{"formula": "In4PAs2Sb", "sg": "P3m1", "xc": "r²SCAN", "unit cell volume [Å³]": 235.2, "number of formula units Z": 1}
{"formula": "Ga2Mn3Ni3", "sg": "Pmmm", "xc": "PBEsol", "remark": "not the ground state", "unit cell volume [Å³]": 94.26, "number of atoms in the cell": 8}